formula, symmetry, method, result
Au₄In₂SbSn, Pmm2, r²SCAN, cell volume V 174.5 Å³; number of formula units Z 1; volume per atom 21.81 Å³
FPrS, P4/nmm, PBEsol, cell volume V (Z = 2) 103.9 Å³; volume per atom 17.31 Å³
Fe₂S₄V, Cm, MACE-MPA-0 (machine-learned potential), cell volume V 195.1 Å³; number of atoms in the cell 14
CuSiY, P6₃/mmc, r²SCAN, cell volume V (6 atoms) 111.7 Å³; volume per atom 18.61 Å³
Al₂Ge₇Se, I4̄m2, r2SCAN+rVV10, cell volume V 461.8 Å³; number of atoms in the cell 20; volume per atom 23.09 Å³
SeSnY₂, I4₁/amd, r2SCAN+rVV10, cell volume V 431.8 Å³; number of atoms in the cell 16
AsO₄Sb, P2₁/m, SevenNet-0+D3(BJ) (machine-learned potential), cell volume V 178.5 Å³; number of atoms in the cell 12; volume per atom 14.88 Å³
cubic BiRb₃, Fm3̄m, LDA, cell volume V 656.7 Å³; number of formula units Z 4